First-principles data

According to GGA-PBEsol, LaYGa2S6 [P4/mmm] has a volume of the conventional unit cell (10 atoms) of 204.1 Å³.
At the HSE06 level, triclinic SrMg₂Ti₂O₇ [P1] shows a volume of the conventional unit cell (24 atoms) of 266.8 Å³ and a volume per atom of 11.12 Å³.
According to BEEF-vdW, triclinic ordered Ta₀.₈Nb₀.₂ [P-1] has a volume of the conventional unit cell (5 atoms) of 91.72 Å³.
At the HSE06 level, K2LaO6At [Fm-3m] shows a volume of the conventional unit cell of 647.0 Å³ and a number of atoms in the cell of 40.
At the r2SCAN+rVV10 level, trigonal Pb₂TeI₂ [P-3m1] shows a volume of the conventional unit cell of 196.1 Å³, a number of atoms in the cell of 5 and a volume per atom of 39.23 Å³.
According to r²SCAN, orthorhombic LaOF (lanthanum oxide fluoride) [Pnma] has a volume of the conventional unit cell (12 atoms) of 190.3 Å³ and a volume per atom of 15.86 Å³.
At the LDA level, monoclinic K₃GdF₆ [P2₁/c] shows a volume of the conventional unit cell (20 atoms) of 346.6 Å³.
At the r²SCAN level, CaYCuTeS2 [Cmcm] shows a volume of the conventional unit cell of 587.8 Å³ and a number of formula units Z of 4.
At the HSE06+D3 level, triclinic PbHg₂SeS₂ [P1] shows a volume of the conventional unit cell (6 atoms) of 150.8 Å³ and a volume per atom of 25.14 Å³.
According to PET-OMat-S (machine-learned potential), HfMnRhFe [P-42m] has a volume of the conventional unit cell (Z = 4) of 234.7 Å³ and a volume per atom of 14.67 Å³.
At the r2SCAN+U level, trigonal Li₂RaMnV₂O₈ [P-3] shows a volume of the conventional unit cell (14 atoms) of 178.4 Å³.
According to r2SCAN+U, tetragonal Sr₂CuTaO₆ [I4/m] has a volume of the conventional unit cell (Z = 2) of 244.0 Å³.
According to PBE+U, trigonal MgCo₃Ge₂O₈ [P-3m1] has a volume of the conventional unit cell of 160.3 Å³ and a number of formula units Z of 1.
At the r²SCAN level, tetragonal Nb₄GaB [P4/mcc] shows a volume of the conventional unit cell of 184.7 Å³ and a number of formula units Z of 2.
At the r²SCAN level, Hf2Cu2Ga3 [C2/m] shows a volume of the conventional unit cell (Z = 2) of 220.6 Å³.
At the LDA level, monoclinic ZrTiNi₂Si₄ [Pm] shows a volume of the conventional unit cell of 105.4 Å³, a number of formula units Z of 1 and a volume per atom of 13.18 Å³.
At the PET-OMat-S (machine-learned potential) level, monoclinic Li₄Co₇O₁₆ [P2₁] shows a volume of the conventional unit cell of 527.3 Å³ and a number of atoms in the cell of 54.
At the r2SCAN+rVV10 level, monoclinic ScCr₅ [C2/m] shows a volume of the conventional unit cell (Z = 2) of 151.1 Å³.
At the optB88-vdW level, orthorhombic TiAl (titanium monoaluminide) [Pmma] shows a volume of the conventional unit cell (Z = 2) of 64.46 Å³.
According to r²SCAN, trigonal ScAlSi₂ [P-3m1] has a volume of the conventional unit cell of 142.5 Å³, a number of atoms in the cell of 8 and a volume per atom of 17.81 Å³.
At the HSE06 level, GeSi8C [R3m] shows a volume of the conventional unit cell (hexagonal axes, Z = 3) of 550.6 Å³.
According to r2SCAN+U, Y3NiO6 [P-1] has a volume of the conventional unit cell (Z = 2) of 266.2 Å³.
At the GFN1-xTB (tight binding) level, trigonal PbSi₅C₆ [P3m1] shows a volume of the conventional unit cell of 146.0 Å³ and a number of atoms in the cell of 12.
At the r²SCAN level, orthorhombic SnAl₂O₄ [Ama2] shows a volume of the conventional unit cell of 393.2 Å³ and a number of formula units Z of 4.